First-principles data

| compound | space group | method | result |
|---|---|---|---|
| ZrSiC2 | P63mc | DFT (PBEsol) | unit cell volume 104.9 Å³; number of formula units Z 2 |
| CaCdW2O8 | I-4 | hybrid DFT (HSE06) | unit cell volume (Z = 2) 309.1 Å³ |
| MgNi4S5 | I-4 | r2SCAN+rVV10 | unit cell volume (20 atoms) 349.2 Å³; volume per atom 17.46 Å³ |
| MgHgZn3Se5 | R3m | DFT (r2SCAN) | cell volume (hexagonal axes) 741.1 Å³; number of formula units Z 3 |
| Zr3PdC | Cmcm | DFT (r2SCAN) | unit cell volume (20 atoms) 354.4 Å³ |
| Nb2PdTe6 | C2/m | r2SCAN+rVV10 | conventional cell volume 491.6 Å³; number of formula units Z 2 |
| KCuZr2S4 | R-3m | DFT (r2SCAN) | cell volume V (hexagonal axes, Z = 3) 469.7 Å³ |
| NiAu4Cu3 | Pmmm | hybrid DFT (HSE06) | unit cell volume (8 atoms) 116.6 Å³; volume per atom 14.57 Å³ |